1. orthorhombic SnPd, for T = 300 K: r2SCAN (remark: metallic, and in good metals electrons carry most of the heat; the lattice part leaves out scattering by electrons, so may be too high) Wiedemann–Franz electronic thermal conductivity at 300 K 61 W/m-K, κ_ph ∥ a 3.8 W/m-K, b-axis lattice thermal conductivity 2.9 W/m-K, lattice thermal conductivity along the c axis 2.6 W/m-K